First-principles data

cubic vacancy-ordered double perovskite rubidium hexaiodotellurate; r2SCAN+rVV10; elastic constant (C11) 20.9 GPa; elastic constant (C12) 11.6 GPa; elastic constant (C44) 9.3 GPa
Mg2 Mn1 S6 Ti2 (C2/m); r²SCAN; elastic constant (C44) 44.1 GPa; elastic constant (C55) 46.0 GPa